At the r²SCAN level, Ba6ZnSnO2 [Pmma] shows a unit-cell volume of 651.8 Å³ and a number of formula units Z of 2.

At the MACE-MPA-0+D3(BJ) (machine-learned potential) level, ordered PbZr$_{0.5}$Ti$_{0.5}$O$_3$ [No. 99] shows a unit-cell volume of 138.2 Å³ and a number of atoms in the cell of 10.

According to PET-OMat-S (machine-learned potential), D0a NbPt$_3$ has a conventional cell volume of 127.6 Å³ and a number of formula units Z of 2.

According to DFT-LDA, AsSbSeTe$_2$ [No. 160] has a volume of the conventional unit cell (hexagonal axes, Z = 3) of 410.6 Å³.